compound  space group  method  result
Co12Dy2P7  P-6  DFT-r2SCAN  convex hull distance ΔE_hull 0.0 meV per atom; density of states at the Fermi level 0.32 per eV per atom; Sommerfeld parameter γ from the bare DOS at E_F 15.8 mJ/(mol K²); mass density 8.34 g cm⁻³; total mag. moment w/o 4f contribution 9.13 μB per formula unit
Ca3Sn4Zn4  Immm  DFT-r2SCAN  convex hull distance ΔE_hull 32 meV per atom; cohesive energy of the solid 2.75 eV/atom; density of states at the Fermi level 0.16 per eV per atom; Sommerfeld parameter γ from the bare DOS at E_F 4.2 mJ/(mol K²); mass density 5.58 g cm⁻³; spin-orbit-corrected formation energy per atom -0.458 eV/atom
Cu3Sn4Sr2Zn  P-4m2  DFT-r2SCAN  convex hull distance ΔE_hull 22 meV per atom; cohesive energy of the solid 3.35 eV/atom; density of states at the Fermi level 0.37 per eV per atom; Sommerfeld parameter γ from the bare DOS at E_F 8.7 mJ/(mol K²); mass density 6.69 g cm⁻³; spin-orbit-corrected formation energy per atom -0.373 eV/atom
Ca4NiCu  C2/c  DFT-r2SCAN  convex hull distance ΔE_hull 83 meV per atom; cohesive energy of the solid 2.81 eV/atom; density of states at the Fermi level 0.57 per eV per atom; Sommerfeld parameter γ from the bare DOS at E_F 8.04 mJ/(mol K²); mass density 2.77 g cm⁻³
ordered Ta2.5Nb0.5C2  C2/m  DFT-r2SCAN  convex hull distance ΔE_hull 85 meV per atom; cohesive energy of the solid 8.29 eV/atom; density of states at the Fermi level 0.23 per eV per atom; Sommerfeld parameter γ from the bare DOS at E_F 2.75 mJ/(mol K²); mass density 13.49 g cm⁻³; spin-orbit-corrected formation energy per atom -0.626 eV/atom
CuHfPtRh  Pmmm  DFT-r2SCAN  convex hull distance ΔE_hull 0.0 meV per atom; cohesive energy of the solid 6.19 eV/atom; density of states at the Fermi level 0.15 per eV per atom; Sommerfeld parameter γ from the bare DOS at E_F 1.36 mJ/(mol K²); mass density 14.98 g cm⁻³; spin-orbit-corrected formation energy per atom -0.841 eV/atom
MgYZn  Pnma  DFT-r2SCAN  convex hull distance ΔE_hull 11 meV per atom; cohesive energy of the solid 2.74 eV/atom; density of states at the Fermi level 0.47 per eV per atom; Sommerfeld parameter γ from the bare DOS at E_F 3.33 mJ/(mol K²); mass density 4.45 g cm⁻³
Ni7P4  P-6m2  DFT-r2SCAN  convex hull distance ΔE_hull 95 meV per atom; cohesive energy of the solid 4.62 eV/atom; density of states at the Fermi level 0.66 per eV per atom; Sommerfeld parameter γ from the bare DOS at E_F 17.2 mJ/(mol K²); mass density 7.12 g cm⁻³
CoCrMnSi  F-43m  DFT-r2SCAN  convex hull distance ΔE_hull 116 meV per atom; cohesive energy of the solid 4.26 eV/atom; density of states at the Fermi level 0.29 per eV per atom; Sommerfeld parameter γ from the bare DOS at E_F 2.76 mJ/(mol K²); mass density 7.21 g cm⁻³
ordered Y2In0.5Ga0.5  P2_1/m  DFT-r2SCAN  convex hull distance ΔE_hull 45 meV per atom; cohesive energy of the solid 4.11 eV/atom; density of states at the Fermi level 0.40 per eV per atom; Sommerfeld parameter γ from the bare DOS at E_F 2.85 mJ/(mol K²); mass density 5.33 g cm⁻³
Ge3La2Ni  P6/mmm  DFT-r2SCAN  convex hull distance ΔE_hull 0.0 meV per atom; cohesive energy of the solid 4.90 eV/atom; density of states at the Fermi level 0.41 per eV per atom; Sommerfeld parameter γ from the bare DOS at E_F 5.82 mJ/(mol K²); mass density 6.90 g cm⁻³
Ag5SnY6  Immm  DFT-r2SCAN  convex hull distance ΔE_hull 33 meV per atom; cohesive energy of the solid 3.94 eV/atom; density of states at the Fermi level 0.60 per eV per atom; Sommerfeld parameter γ from the bare DOS at E_F 17.0 mJ/(mol K²); mass density 6.76 g cm⁻³; spin-orbit-corrected formation energy per atom -0.412 eV/atom
CuPd3Sn4Y2  P-4m2  DFT-r2SCAN  convex hull distance ΔE_hull 52 meV per atom; cohesive energy of the solid 4.40 eV/atom; density of states at the Fermi level 0.42 per eV per atom; Sommerfeld parameter γ from the bare DOS at E_F 9.9 mJ/(mol K²); mass density 8.07 g cm⁻³; spin-orbit-corrected formation energy per atom -0.648 eV/atom
Ag2AlZn9  P4/mmm  DFT-r2SCAN  convex hull distance ΔE_hull 53 meV per atom; cohesive energy of the solid 1.86 eV/atom; density of states at the Fermi level 0.27 per eV per atom; Sommerfeld parameter γ from the bare DOS at E_F 7.6 mJ/(mol K²); mass density 7.75 g cm⁻³
ordered Hf2In0.5Al0.5N  P-6m2  DFT-r2SCAN  convex hull distance ΔE_hull 19 meV per atom; cohesive energy of the solid 6.28 eV/atom; density of states at the Fermi level 0.31 per eV per atom; Sommerfeld parameter γ from the bare DOS at E_F 2.96 mJ/(mol K²); mass density 11.34 g cm⁻³; spin-orbit-corrected formation energy per atom -1.153 eV/atom
Hg3Zr  Pm-3m  DFT-r2SCAN  convex hull distance ΔE_hull 6 meV per atom; cohesive energy of the solid 1.89 eV/atom; density of states at the Fermi level 0.81 per eV per atom; Sommerfeld parameter γ from the bare DOS at E_F 7.60 mJ/(mol K²); mass density 13.43 g cm⁻³; spin-orbit-corrected formation energy per atom -0.178 eV/atom